DFT results

compound	symmetry	case	method	remark	result
SrGaSbO	P63mc	(10-10) facet, top layer a half-occupied layer of Ga2O2, then SrSb, from the bulk band edges	HSE06	-	surface ionisation energy 3.9 eV
SrMgZn2Si2	P-3m1	(11-20) facet, 6.3 Å thick film	PBEsol	-	surface energy γ 0.9 J/m²
NaIrBi	I4/mmm	-	r2SCAN+rVV10	-	D_calc 10.63 g cm⁻³; decomposition energy ΔEd (compound minus competing phases) 230 meV atom⁻¹; atomisation energy per atom 3.79 eV atom⁻¹; density of states at the Fermi level 0.41 per eV per atom
GdIrSi	Pnma	-	r2SCAN	-	Gd-projected spin moment magnitude from a calculation with spin-orbit coupling 7.04 Bohr magnetons; net spin moment with SOC 7.14 μB per formula unit
Mg2HfO4	C2/m	native O interstitial (O_i)	r2SCAN with HSE06 band edges	further charges may be stable	(+1/0) thermodynamic transition level above the valence band edge 1.09 eV; (+1/0) thermodynamic transition level below the conduction band edge 4.39 eV
TiMn6Si6	P6/mmm	-	r2SCAN	-	density of states at the Fermi level 0.30 per eV per atom
K2MgH4	I4/mmm	Sm replacing K (Sm_K), in equilibrium with the host's decomposition products	r2SCAN with HSE06 band edges	-	defect formation energy ΔHD,q (q = +2, EF = EV) -4.83 eV; defect formation energy ΔHD,q (q = +1, EF = EV) -1.33 eV; defect formation energy ΔHD,q (q = 0, EF = EV) 2.57 eV; defect formation energy ΔHD,q (q = -1, EF = EV) 7.13 eV; defect formation energy ΔHD,q (q = -2, EF = EV) 12.32 eV
Ca8MgRh2	C2/m	-	r2SCAN	-	average Bader volume of Ca 20.2 Å^3; average Bader volume of Mg 68.5 Å^3; average Bader volume of Rh 58.7 Å^3
A-site-ordered perovskite AgCu3V4O12	-	-	r2SCAN	-	EFG asymmetry parameter η at the V site 0.00; absolute value of the nuclear quadrupole coupling constant of vanadium 2.52 MHz; highest nuclear quadrupole resonance frequency of vanadium 0.541 MHz; main component Vzz of the EFG tensor at O -2.84 ×10²¹ V/m²; EFG asymmetry parameter η at the O site 0.29; absolute value of the nuclear quadrupole coupling constant of oxygen 1.76 MHz
ordered InSe0.5S0.5	P-3m1	-	LDA	-	lowest optical-branch frequency at the BZ center (negative for an imaginary mode) 20.33 cm-1
C4H12N4O7Zn	P-1	-	r2SCAN+rVV10	-	me* (2° from [100]) 8.0 m₀
BaSi6ON8	Imm2	C replacing N (C_N), 4d site at (0, 0.31, 0.81)	r2SCAN with HSE06 band edges	further charges may be stable	number of unpaired spins in charge state 0 1; number of unpaired spins in charge state -1 0.00